FeC6O4Cl2·3H2O (C2/c) by r2SCAN + spin-orbit coupling => MAE per unit volume 0.35 MJ/m³, magnetic anisotropy energy (MAE) 0.51 meV per magnetic atom, magnetocrystalline anisotropy field μ₀H_A 4.4 T, κ (magnetic hardness) 3.30, theoretical maximum energy product 8 kJ/m³, μ₀M_spin 0.20 T
RuPt6Zn (P4/mmm) by r2SCAN + spin-orbit coupling => MAE per unit volume -3.68 MJ/m³, magnetic anisotropy energy (MAE) -2.8 meV per magnetic atom, μ₀M_spin 0.35 T
monoclinic VTe2 (C2/m) by r2SCAN + spin-orbit coupling => MAE per unit volume 1.12 MJ/m³, magnetic anisotropy energy (MAE) 0.54 meV per magnetic atom, magnetocrystalline anisotropy field μ₀H_A 13 T, κ (magnetic hardness) 5.27, theoretical maximum energy product 10 kJ/m³, μ₀M_spin 0.22 T
VCuSb (I4/mmm) by r2SCAN + spin-orbit coupling => MAE per unit volume 0.23 MJ/m³, magnetic anisotropy energy (MAE) 0.072 meV per magnetic atom
C4H20MnN2O10S2 (P-1) by r2SCAN + spin-orbit coupling => MAE per unit volume 0.0080 MJ/m³, magnetic anisotropy energy (MAE) 0.016 meV per magnetic atom
Zr8VSn2 (Immm) by r2SCAN + spin-orbit coupling => MAE per unit volume 0.12 MJ/m³, magnetic anisotropy energy (MAE) 0.18 meV per magnetic atom
Sr3Mn2O7 (I4/mmm) by r2SCAN + spin-orbit coupling => MAE per unit volume 0.037 MJ/m³, magnetic anisotropy energy (MAE) 0.017 meV per magnetic atom
CaIrF6 (R-3) by r2SCAN + spin-orbit coupling => MAE per unit volume -9.36 MJ/m³, magnetic anisotropy energy (MAE) -7.0 meV per magnetic atom, μ₀M_spin 0.10 T
Co5CuGe3 (P63/mcm) by r2SCAN + spin-orbit coupling => MAE per unit volume 0.53 MJ/m³, magnetic anisotropy energy (MAE) 0.17 meV per magnetic atom, μ₀M_spin 0.13 T
VAuGa (C2/m) by r2SCAN + spin-orbit coupling => MAE per unit volume 1.35 MJ/m³, magnetic anisotropy energy (MAE) 0.40 meV per magnetic atom
trirutile LiFe2F6 (P42nm) by r2SCAN + spin-orbit coupling => MAE per unit volume 0.48 MJ/m³, magnetic anisotropy energy (MAE) 0.15 meV per magnetic atom
Cu2MnAlSe4 (I-42m) by r2SCAN + spin-orbit coupling => MAE per unit volume 0.098 MJ/m³, magnetic anisotropy energy (MAE) 0.11 meV per magnetic atom, magnetocrystalline anisotropy field μ₀H_A 0.93 T, κ (magnetic hardness) 1.32, theoretical maximum energy product 14 kJ/m³, μ₀M_spin 0.26 T